- Ag1 Cu1 (No. 59): DFT (LDA) unit cell volume (Z = 2) 54.99 Å³, volume per atom 13.75 Å³
- Mg3 Sc2 (No. 166): r2SCAN+SOC cell volume V (hexagonal axes, Z = 3) 356.2 Å³
- Cu3 La1 P2 (No. 12): DFT-PBEsol cell volume 376.8 Å³, number of atoms in the cell 24, volume per atom 15.70 Å³
- Ni1 P8 (No. 12): r2SCAN+rVV10 volume of the unit cell 317.7 Å³, number of atoms in the cell 18
- Nb4CoAs (P4/mcc): DFT-r2SCAN cell volume V 195.8 Å³, number of formula units Z 2
- In1 S1 (No. 12): optB88-vdW unit cell volume (Z = 4) 194.9 Å³
- Ba2 O6 Y1 Zr1 (No. 12): MACE-MPA-0 (machine-learned potential) cell volume V (20 atoms) 328.6 Å³
- anti-ThCr2Si2-type La$_{2}$BiO$_{2}$: DFT-PBEsol unit-cell volume (Z = 2) 228.3 Å³, volume per atom 22.83 Å³